Simulation summary

A native Bi interstitial (Bi_i) in rhombohedral BiI3 was studied in DD-RSH-CAM (remark: further charges may be stable), where its ε(3+/−) − E_v equals 2.06 eV and its E_c − ε(3+/−) equals 1.45 eV.
Within DD-RSH-CAM, a Se-on-Zn antisite defect (Se_Zn) in ordered Cd0.5Zn0.5Se in No. 8 (site 2a at 0.75 0 0.24) (remark: further charges may be stable) is found to have an ε(2+/+) − E_v of 0.34 eV, an E_c − ε(2+/+) of 2.05 eV, an ε(+/0) − E_v of 0.78 eV, a donor ionization energy (+/0) of 1.61 eV, an ε(0/2−) − E_v of 1.96 eV and an E_c − ε(0/2−) of 0.43 eV.
Within r2SCAN with HSE06 band edges, an As atom occupying a Si lattice site (As_Si) in hexagonal WSi2 (remark: further charges may be stable) is found to have an ε(+/0) − E_v of 0.44 eV and a donor ionization energy (+/0) of 0.00 eV.
F on S's site in CsCuS4 in P212121 (site 4a at 0.18 0.9 0.1) was studied in DFT-HSE06, where its ε(+/0) − E_v equals 0.31 eV, its donor ionization energy (+/0) equals 2.54 eV, its acceptor ionization energy (0/−) equals 1.29 eV and its E_c − ε(0/−) equals 1.56 eV.
Within r2SCAN with HSE06 band edges, a native O interstitial (O_i) in W2O11P2 in No. 62 is found to have an ε(2+/+) − E_v of 1.07 eV, an E_c − ε(2+/+) of 2.89 eV, an ε(+/0) − E_v of 2.12 eV, a donor ionization energy (+/0) of 1.84 eV, an ε(0/2−) − E_v of 3.35 eV and an E_c − ε(0/2−) of 0.61 eV.
Within r2SCAN+rVV10 with HSE06 band edges, a P atom occupying a S lattice site (P_S) in beta-GaS is found to have an acceptor ionization energy (0/−) of 0.56 eV and an E_c − ε(0/−) of 1.77 eV.
Within r2SCAN with HSE06 band edges, a Sr vacancy (V_Sr) in Sr3BN3 in No. 123 (site 2h at 0.5 0.5 0.29) is found to have an acceptor ionization energy (0/−) of 0.03 eV, an E_c − ε(0/−) of 1.30 eV, an ε(−/2−) − E_v of 0.12 eV and an E_c − ε(−/2−) of 1.21 eV.
Within r2SCAN with HSE06 band edges, a Te vacancy (V_Te) in Zn3TeS2 in No. 9 is found to have an ε(2+/0) − E_v of 1.23 eV and an E_c − ε(2+/0) of 1.35 eV.
A native Rb interstitial (Rb_i) in hexagonal Rb3Sb in No. 194 was studied in DFT-HSE06, where its ε(+/0) − E_v equals 0.63 eV and its donor ionization energy (+/0) equals 0.02 eV.
Within DFT-HSE06, a Te vacancy (V_Te) in Al2Ag2TeS3 in No. 5 is found to have an ε(2+/0) − E_v of 1.10 eV, an E_c − ε(2+/0) of 1.50 eV, an acceptor ionization energy (0/−) of 1.92 eV, an E_c − ε(0/−) of 0.68 eV, an ε(−/2−) − E_v of 2.31 eV and an E_c − ε(−/2−) of 0.29 eV.
An Al atom occupying a Zn lattice site (Al_Zn) in ordered Mg0.25Zn0.75S in No. 121 (site 2b at 0 0 0.5) was studied in DD-RSH-CAM (remark: further charges may be stable), where its ε(+/−) − E_v equals 4.34 eV and its E_c − ε(+/−) equals 0.07 eV.
Within r2SCAN with HSE06 band edges, F vacancy in cubic perovskite CsCaF3 in Pm-3m is found to have an ε(+/0) − E_v of 6.79 eV, a donor ionization energy (+/0) of 2.45 eV, an acceptor ionization energy (0/−) of 8.67 eV and an E_c − ε(0/−) of 0.57 eV.
Within DFT-HSE06, Pm on Cd's site in CdAlSbS in R3m (remark: 4f levels left out) is found to have an ε(+/0) − E_v of 1.02 eV and a donor ionization energy (+/0) of 0.02 eV.
Within DD-RSH-CAM, interstitial Sn in 2H-SnS2 in P-3m1 (remark: further charges may be stable) is found to have an ε(4+/3+) − E_v of 0.94 eV, an E_c − ε(4+/3+) of 1.86 eV, an ε(3+/2+) − E_v of 0.95 eV, an E_c − ε(3+/2+) of 1.85 eV, an ε(2+/0) − E_v of 2.13 eV and an E_c − ε(2+/0) of 0.67 eV.
Within r2SCAN+rVV10 with HSE06 band edges, a N atom occupying a Se lattice site (N_Se) in CuLa3GeSe7 in No. 173 (site 6c at 0.1 0.58 0.26) is found to have an acceptor ionization energy (0/−) of 0.41 eV and an E_c − ε(0/−) of 1.73 eV.
Within r2SCAN with HSE06 band edges, Cu vacancy in Sr9Cu2Zn4O14 in C2/m is found to have an ε(+/0) − E_v of 0.80 eV, a donor ionization energy (+/0) of 2.83 eV, an acceptor ionization energy (0/−) of 0.91 eV and an E_c − ε(0/−) of 2.72 eV.
Within DFT-HSE06, an O vacancy (V_O) in scheelite-type CaSeO4 (remark: further charges may be stable) is found to have an ε(2+/0) − E_v of 1.70 eV and an E_c − ε(2+/0) of 4.08 eV.
Within DFT-HSE06, a Se vacancy (V_Se) in NbCu2KSe4 in No. 40 (site 4b at 0.25 0.29 0.49) (remark: further charges may be stable) is found to have an ε(+/0) − E_v of 0.97 eV and a donor ionization energy (+/0) of 1.24 eV.
The O-Sn pair (O_C–Sn_C) in C in No. 227 was studied in DFT-HSE06, where its ε(2+/+) − E_v equals 0.04 eV, its E_c − ε(2+/+) equals 5.26 eV, its ε(+/0) − E_v equals 1.57 eV, its donor ionization energy (+/0) equals 3.73 eV, its acceptor ionization energy (0/−) equals 3.45 eV and its E_c − ε(0/−) equals 1.85 eV.
A P vacancy (V_P) in RuPSe in No. 14 was studied in r2SCAN with HSE06 band edges (remark: further charges may be stable), where its acceptor ionization energy (0/−) equals 0.06 eV and its E_c − ε(0/−) equals 0.76 eV.
Within r2SCAN with HSE06 band edges, a Nb atom occupying a W lattice site (Nb_W) in W3ZrFr2O12 in No. 5 (site 2b at 0 0.48 0.5) is found to have an ε(3+/2+) − E_v of 0.80 eV and an E_c − ε(3+/2+) of 3.58 eV.
Within r2SCAN with HSE06 band edges, a Li atom occupying a Cd lattice site (Li_Cd) in CdCu2SiTe2S2 in No. 42 is found to have an acceptor ionization energy (0/−) of 0.05 eV and an E_c − ε(0/−) of 1.12 eV.
Within r2SCAN with HSE06 band edges, a Fe atom occupying a Hf lattice site (Fe_Hf) in ordered Hf0.5Zr0.5O2 in No. 65 is found to have an ε(2−/3−) − E_v of 5.14 eV.
F on S's site in HgCdS2 in Pmn21 (site 2a at 0 0.42 0.12) was studied in r2SCAN+rVV10 with HSE06 band edges, where its ε(+/0) − E_v equals 1.23 eV and its donor ionization energy (+/0) equals 0.01 eV.
An interstitial H atom (H_i) in ordered Mg0.5Cd0.5O in No. 166 was studied in DD-RSH-CAM, where its ε(+/0) − E_v equals 4.02 eV and its donor ionization energy (+/0) equals 0.02 eV.
N on O's site in alpha-Mg2V2O7 in P21/c (site 4e at 0.17 0.13 0.96) was studied in DFT-HSE06, where its ε(3+/2+) − E_v equals 0.46 eV, its E_c − ε(3+/2+) equals 4.32 eV, its ε(2+/+) − E_v equals 1.82 eV, its E_c − ε(2+/+) equals 2.97 eV, its ε(+/0) − E_v equals 1.93 eV and its donor ionization energy (+/0) equals 2.85 eV.
Te on Cd's site in HgCdTe2 in P-4m2 was studied in r2SCAN+rVV10 with HSE06 band edges (remark: further charges may be stable), where its ε(2+/+) − E_v equals 0.13 eV, its E_c − ε(2+/+) equals 0.59 eV, its ε(+/0) − E_v equals 0.30 eV and its donor ionization energy (+/0) equals 0.42 eV.
A native N interstitial (N_i) in ordered Ga0.25Al0.75N in No. 6 was studied in r2SCAN with HSE06 band edges, where its acceptor ionization energy (0/−) equals 2.80 eV and its E_c − ε(0/−) equals 2.13 eV.
An interstitial H atom (H_i) in Mg3N2 in No. 206 was studied in DFT-HSE06, where its ε(+/−) − E_v equals 2.54 eV and its E_c − ε(+/−) equals 0.21 eV.
Within DFT-HSE06, a Sc vacancy (V_Sc) in WScN3 in No. 11 is found to have an ε(3+/2+) − E_v of 1.35 eV and an E_c − ε(3+/2+) of 1.24 eV.
Within DFT-HSE06, an Al atom occupying a Sn lattice site (Al_Sn) in SnCd2SiAs4 in No. 82 is found to have an acceptor ionization energy (0/−) of 0.02 eV and an E_c − ε(0/−) of 0.90 eV.
A N atom occupying a Te lattice site (N_Te) in CdErCsTe3 in No. 63 (site 8f at 0 0.38 0.54) was studied in DD-RSH-CAM (remark: 4f levels left out), where its ε(+/−) − E_v equals 0.63 eV and its E_c − ε(+/−) equals 1.92 eV.